Computed values

* MoCr4 (space group I4/m, tetragonal): DFT (LDA) density of states within about 0.2 eV of the Fermi energy 0.770 states/eV per atom
* HgN2 (space group C2/m): hybrid DFT (HSE06) calculated band gap Eg 1.0 eV
* BeTiN2 (space group P3m1, trigonal): DFT (r2SCAN) calculated density 3.99 g/cm^3, signed distance to the hull of all other phases (positive above) 73 meV/atom, cohesive energy per atom 5.94 eV atom⁻¹
* brownmillerite-type Sr2MnAlO5, for T = 300 K: r²SCAN+U lattice thermal conductivity along the a axis within a single 100 nm grain 1.6 W/m·K, b-axis lattice thermal conductivity of a single 100 nm grain 2.5 W/m·K, lattice thermal conductivity along the c axis within a single 100 nm grain 3.3 W/m·K
* CuGaSi2O6 (space group R3, rhombohedral), P = 10 GPa: DFT (PBEsol) mean atomic volume 9 Å3/atom
* WMoRu4Cu2 (space group Amm2): LAK calculated band gap Eg 0.0 eV
* Ni3Zn2B (space group C2/m): DFT (r2SCAN) bulk elastic modulus 184 GPa
* CaAg (space group Pm-3m, cubic): DFT (r2SCAN) bulk elastic modulus 40 GPa
* WPdAu (space group P4/nmm, tetragonal): DFT (r2SCAN) asymmetry parameter η of the W EFG tensor 0.00, principal component of the electric field gradient at the palladium site -0.81 ×10²¹ V/m², asymmetry parameter η of the Pd EFG tensor 0.00, magnitude of the Pd quadrupole coupling constant 12.9 MHz, highest nuclear quadrupole resonance frequency of palladium 3.87 MHz
* C14H14AgN5O3 (space group P2/c): r²SCAN+rVV10 ∂Eg/∂p -190 meV/GPa, calculated ∂Eg/∂(ln V) 2.84 eV, bulk modulus −V(∂P/∂V) 15.0 GPa
* NaAuBr4·2H2O (space group Pnma, orthorhombic): hybrid DFT (HSE06) calculated monolayer energy gap 2.39 eV
* CaRuNiSi2 (space group I-4m2): LAK mean atomic volume 16 Å3/atom
* ZrAuAl (space group F-43m, cubic): RPA@r²SCAN E_f -0.6 eV atom⁻¹
* SrNi2F8 (space group C2): hybrid DFT (HSE06) maximum absolute local magnetic moment on Ni (atomic-sphere integration) 0.90 μ_B
* ullmannite-type IrSbS, S hopping between interstitial positions, path: the easiest: r²SCAN on a learned potential's paths migration energy barrier 1.08 eV
* W3Co2Rh (space group P-1, triclinic): DFT (r2SCAN) mean atomic volume 13 Å3/atom